First-principles data

Task: estimate the r²SCAN result for monoclinic BaPdP2O8 (C2/m).
Answer: vibrational entropy at 50 K 20 J/(mol K), vibrational entropy at 100 K 60 J/(mol K), vibrational entropy at 200 K 142 J/(mol K), vibrational entropy at 298 K 212 J/(mol K), vibrational entropy at 600 K 376 J/(mol K) and vibrational entropy at 1000 K 515 J/(mol K)

Task: estimate the r2SCAN+U+rVV10 result for triclinic AuCoF6 (P-1).
Answer: vibrational entropy at 50 K 22.4 J/(mol K), vibrational entropy at 100 K 65.6 J/(mol K), vibrational entropy at 200 K 144.8 J/(mol K), vibrational entropy at 298 K 205.6 J/(mol K), vibrational entropy at 600 K 330.4 J/(mol K) and vibrational entropy at 1000 K 428.8 J/(mol K)

Task: estimate the r2SCAN, harmonic result for tetragonal Ni4YP2 (P42/mnm).
Answer: entropy of lattice vibrations at 298 K at the r2SCAN level 187.6 J/(mol K), highest optical phonon frequency at the Gamma point calculated with r2SCAN without LO/TO splitting 363 1/cm, frequency of the leading phonon instability in r²SCAN (negative, 0 if no mode is unstable) 0 1/cm, r2SCAN wavenumber of the lowest Γ-point optical phonon (negative when imaginary) 116 1/cm, avg. phonon freq. (DFT, r2SCAN) 219 1/cm and r2SCAN ZPE 40.7 meV/atom

Q: What does r2SCAN+rVV10 give for amorphous Hf58La34Sr8 oxide (remark: a learned potential made the glass)?
A: The phonon entropy Sph (T = 300 K) is 2.78 k_B per atom and the ZPE is 59.7 meV/atom.

Q: What does PBEsol+DMFT give for SrCo2Sb2 (I4/mmm)?
A: The linear specific heat coefficient γ is 30.825 mJ/(mol K²).

Q: What does r²SCAN give for tetragonal Pd2Fe (I4/mmm)?
A: The energy above the convex hull is 0.0 meV/atom, the energy of cohesion is 4.45 eV/atom, the DOS(EF) is 0.58 per eV per atom, the Sommerfeld constant without mass enhancement is 4.11 mJ/(mol K²) and the density is 10.51 g cm⁻³.

Task: estimate the PBEsol, harmonic, at constant volume result for tetragonal Pt7Ni5 (P4/mmm).
Answer: vibrational heat capacity at 298 K from PBEsol harmonic phonon calculations 284 J/(mol K)

Task: estimate the PBEsol+DMFT result for tetragonal W2Ti2N3 (I4/mmm).
Answer: linear specific heat coefficient γ 6.160 mJ/(mol K²)

Task: estimate the r²SCAN result for hexagonal Al3AuZr3Si2 (P-62m).
Answer: energy above the convex hull 96 meV/atom, energy of cohesion 5.18 eV/atom, DOS(EF) 0.58 per eV per atom, Sommerfeld constant without mass enhancement 12.33 mJ/(mol K²), density 6.46 g cm⁻³ and formation enthalpy with spin-orbit coupling -0.682 eV/atom

Task: estimate the r²SCAN result for Hf6Rh5Pd (Immm).
Answer: energy above the convex hull 69 meV/atom, energy of cohesion 6.62 eV/atom, DOS(EF) 0.65 per eV per atom, Sommerfeld constant without mass enhancement 18.5 mJ/(mol K²), density 13.45 g cm⁻³ and formation enthalpy with spin-orbit coupling -0.839 eV/atom

Q: What does r2SCAN+rVV10 give for a-ZrTiO4 (remark: a learned potential made the glass)?
A: The phonon entropy Sph (T = 300 K) is 2.14 k_B per atom and the ZPE is 71.9 meV/atom.

Q: What does PET-OMAD-S (machine-learned potential) give for Mg2CdC3N6 (C2/m)?
A: The αV/3 (300 K) is 10.76 ppm/K, the Grüneisen parameter at 300 K is 1.175, the isobaric heat capacity at 300 K is 204.8 J/(mol K) and the entropy at 298.15 K is 204.0 J/(mol K).

Task: estimate the r2SCAN+rVV10 result for tetragonal YLa4Te5 (I4/mmm).
Answer: energy above the convex hull 20 meV/atom, energy of cohesion 5.15 eV/atom, DOS(EF) 0.65 per eV per atom, Sommerfeld constant without mass enhancement 15.2 mJ/(mol K²), density 6.49 g cm⁻³ and formation enthalpy with spin-orbit coupling -1.763 eV/atom

Q: What does r2SCAN+rVV10 give for Na3NpGe2Te6 (C2/m)?
A: The energy above the convex hull is 89 meV/atom, the energy of cohesion is 3.32 eV/atom, the DOS(EF) is 0.37 per eV per atom, the Sommerfeld constant without mass enhancement is 10.4 mJ/(mol K²), the density is 5.68 g cm⁻³ and the formation enthalpy with spin-orbit coupling is -0.699 eV/atom.

Q: What does r²SCAN give for orthorhombic NiTa2As (Amm2)?
A: The energy above the convex hull is 60 meV/atom, the energy of cohesion is 6.29 eV/atom, the DOS(EF) is 0.43 per eV per atom, the Sommerfeld constant without mass enhancement is 4.08 mJ/(mol K²), the density is 13.55 g cm⁻³ and the formation enthalpy with spin-orbit coupling is -0.428 eV/atom.

Q: What does r²SCAN give for rhombohedral Al10Mg7 (R-3m)?
A: The energy above the convex hull is 85 meV/atom, the energy of cohesion is 2.75 eV/atom, the DOS(EF) is 0.36 per eV per atom, the Sommerfeld constant without mass enhancement is 14.6 mJ/(mol K²) and the density is 2.13 g cm⁻³.

Task: estimate the r2SCAN+rVV10 result for a-Si–Zr–O (31 at.% Si, 2.3 at.% Zr and 66.7 at.% O) (remark: a learned potential made the glass).
Answer: phonon entropy Sph (T = 300 K) 1.73 k_B per atom and ZPE 102 meV/atom

Q: What does r²SCAN give for tetragonal In11NiLa3 (P4/mmm)?
A: The energy above the convex hull is 7 meV/atom, the energy of cohesion is 3.37 eV/atom, the DOS(EF) is 0.45 per eV per atom, the Sommerfeld constant without mass enhancement is 15.9 mJ/(mol K²) and the density is 7.56 g cm⁻³.

Measurements on ZnTe (F-43m) find a heat capacity of 51 J/(mol K) (cubic, 300 K).
Task: estimate the r2SCAN+rVV10 result for ZnTe.
Answer: heat capacity at 50 K and constant volume 20.6 J/(mol K), heat capacity at 100 K and constant volume 36.8 J/(mol K), heat capacity at 200 K and constant volume 46.0 J/(mol K), heat capacity at 298 K and constant volume 48.0 J/(mol K), heat capacity at 600 K and constant volume 49.4 J/(mol K) and heat capacity at 1000 K and constant volume 49.8 J/(mol K)

Q: What does r2SCAN, harmonic give for tetragonal SnNi4Mg2Sb (P4/mmm)?
A: The upper edge divided by lower edge of the lowest-frequency gap in the r2SCAN phonon spectrum (set to 1 without a gap) is 1.52, the r2SCAN ZPE is 30.8 meV/atom and the entropy of lattice vibrations at 298 K at the r2SCAN level is 274.4 J/(mol K).

Task: estimate the r2SCAN, harmonic result for tetragonal TaCu2AgS4 (P-42m).
Answer: upper edge divided by lower edge of the lowest-frequency gap in the r2SCAN phonon spectrum (set to 1 without a gap) 1.08, r2SCAN ZPE 36.9 meV/atom and entropy of lattice vibrations at 298 K at the r2SCAN level 263.2 J/(mol K)

Q: What does GGA-PBEsol give for tetragonal ZrHfCN (P4/mmm)?
A: The entropy at 298.15 K is 75.72 J/(mol K).

Task: estimate the r2SCAN+U result for tetragonal GaCoTeO6 (P42nm).
Answer: heat capacity at 50 K and constant volume 10.8 J/(mol K), heat capacity at 100 K and constant volume 47.7 J/(mol K), heat capacity at 200 K and constant volume 114.3 J/(mol K), heat capacity at 298 K and constant volume 155.7 J/(mol K), heat capacity at 600 K and constant volume 201.6 J/(mol K) and heat capacity at 1000 K and constant volume 216.0 J/(mol K)

Q: What does r²SCAN give for trigonal GaYTeO6 (P-31c)?
A: The vibrational entropy at 50 K is 8.1 J/(mol K), the vibrational entropy at 100 K is 35.1 J/(mol K), the vibrational entropy at 200 K is 99.0 J/(mol K), the vibrational entropy at 298 K is 157.5 J/(mol K), the vibrational entropy at 600 K is 288.9 J/(mol K) and the vibrational entropy at 1000 K is 396.9 J/(mol K).